{"formula": "intermetallic Cu2Sn", "sg": "Fd-3m", "xc": "r²SCAN", "unit cell volume (24 atoms) [Å³]": 367.6}
{"formula": "LuMnNiGe2 (lutetium manganese nickel germanide)", "sg": "I-4m2", "xc": "SevenNet-0 (machine-learned potential)", "unit cell volume [Å³]": 160.8, "number of atoms in the cell": 10}
{"formula": "zinc metaborate", "sg": "Cccm", "xc": "PBEsol", "unit cell volume [Å³]": 230.6, "number of formula units Z": 4}
{"formula": "LaCuS2 (lanthanum copper sulfide)", "sg": "R-3m", "xc": "PBEsol", "unit cell volume (hexagonal axes) [Å³]": 344.5, "number of formula units Z": 3}
{"formula": "intermetallic Hf8Sn", "sg": "I4/mmm", "xc": "r²SCAN", "unit cell volume (18 atoms) [Å³]": 398.3}
{"formula": "InNb3O9", "sg": "Cc", "xc": "r²SCAN", "unit cell volume (52 atoms) [Å³]": 641.2}
{"formula": "Na6MnO5 (sodium manganese oxide)", "sg": "I4mm", "xc": "PBE+U", "unit cell volume (24 atoms) [Å³]": 305.5, "volume per atom [Å³]": 12.73}
{"formula": "MgSnF6", "sg": "P4/mmm", "xc": "GAM", "unit cell volume (Z = 1) [Å³]": 134.4}
{"formula": "CoCuO4", "sg": "I41md", "xc": "PBEsol", "unit cell volume (Z = 4) [Å³]": 215.4, "volume per atom [Å³]": 8.977}
{"formula": "TiNb2WSe2 (titanium niobium tungsten selenide)", "sg": "C2/m", "xc": "r²SCAN", "unit cell volume [Å³]": 432.5, "number of formula units Z": 4}
{"formula": "LuAP", "sg": "P63/mmc", "xc": "PET-MAD-S 1.6 (machine-learned potential)", "unit cell volume [Å³]": 112.2, "number of formula units Z": 2}
{"formula": "Mo3Sb2 (molybdenum antimonide)", "sg": "R-3m", "xc": "r²SCAN", "unit cell volume (hexagonal axes) [Å³]": 588.2, "number of atoms in the cell": 30}
{"formula": "Ca5Ni3", "sg": "I4/mcm", "xc": "r²SCAN", "unit cell volume [Å³]": 788.5, "number of formula units Z": 4}
{"formula": "Li5BiMgSn5O16", "sg": "C2221", "xc": "r²SCAN", "unit cell volume (112 atoms) [Å³]": 1334, "volume per atom [Å³]": 11.91}
{"formula": "VAu2", "sg": "C2/m", "xc": "r²SCAN", "unit cell volume (12 atoms) [Å³]": 193.5}
{"formula": "Ca4Al6O13", "sg": "I-43m", "xc": "PBEsol", "unit cell volume [Å³]": 677.9, "number of formula units Z": 2, "volume per atom [Å³]": 14.74}
{"formula": "CsSbO3", "sg": "R-3", "xc": "r2SCAN+rVV10", "unit cell volume (hexagonal axes) [Å³]": 555.3, "number of atoms in the cell": 30}
{"formula": "Ca2HfMoO6 (calcium hafnium molybdenum oxide)", "sg": "P21/c", "xc": "r2SCAN+U", "unit cell volume (Z = 2) [Å³]": 247.2}
{"formula": "NbO(PO4)", "sg": "P4/n", "xc": "r²SCAN", "unit cell volume (14 atoms) [Å³]": 169.1, "volume per atom [Å³]": 12.08}
{"formula": "LiCd13Ti6Cl38 (lithium cadmium titanium chloride)", "sg": "P1", "xc": "r2SCAN+U+rVV10", "unit cell volume [Å³]": 1401, "number of atoms in the cell": 58}
{"formula": "Ge3Si2C", "sg": "P3m1", "xc": "MACE-MPA-0 (machine-learned potential)", "unit cell volume (Z = 2) [Å³]": 221.3}
{"formula": "TlRa2BiO6 (thallium radium bismuth oxide)", "sg": "I4/m", "xc": "r²SCAN", "unit cell volume (Z = 2) [Å³]": 328.2, "volume per atom [Å³]": 16.41}
{"formula": "hexagonal close-packed rhodium metal", "xc": "SevenNet-0 (machine-learned potential)", "unit cell volume [Å³]": 28.53, "number of atoms in the cell": 2}
{"formula": "CaCu3S3 (calcium copper sulfide)", "sg": "R-3", "xc": "r²SCAN", "unit cell volume (hexagonal axes, Z = 6) [Å³]": 750.5}